| compound | space group | system | method | remark | result |
|---|---|---|---|---|---|
| Na4Zr2Si3O12 | R-3c | - | DFT-r2SCAN | - | centroid of the Na-projected phonon DOS 151 1/cm; centroid of the Zr-projected phonon DOS 237 1/cm; centroid of the Si-projected phonon DOS 596 1/cm; centroid of the O-projected phonon DOS 461 1/cm |
| Sr3Pd3Ga2Sn | Imm2 | - | optB88-vdW | doubtful: it includes the strain energy of another functional's geometry | energy relative to the ordered Amm2 structure -3.006 meV per atom |
| monoclinic TiSi39C40 | Pm | gap: HSE06, wavelength: 589, thickness: 500 | r2SCAN with independent particles and HSE06's gap, where absorption reaches 1 per μm | by direct transitions alone, 0.64 eV above the indirect gap | photon energy at which the absorption coefficient reaches 1 μm⁻¹ 3.63 eV |
| non-crystalline SiO2–Al2O3 (80.2 mol% SiO2, 19.8 mol% Al2O3) | - | - | r2SCAN with HSE06's shift | a learned potential made the glass | calculated optical band gap (Tauc) 6.543 eV; n(633 nm) 1.495 |
| monoclinic BS2 | P21/c | substitutional Se impurity at the S site, 4e (0.39, 0.74, 0.78) | r2SCAN+rVV10 with HSE06 band edges | - | unpaired electron number in the q = 0 state 0.00; unpaired electron number in the q = -1 state 1 |
| orthorhombic EuBr2·H2O | Pnma | - | DFT-r2SCAN | - | saturation magnetization 0.73 T |
| tetragonal HfLa2N2Te2 | I4/mmm | - | DFT-r2SCAN | - | bulk modulus B0 60 GPa |
| cubic intermetallic ScCo | Pm-3m | (111) slab, Sc-terminated, with Co beneath | DFT-r2SCAN | - | WF 2.90 eV |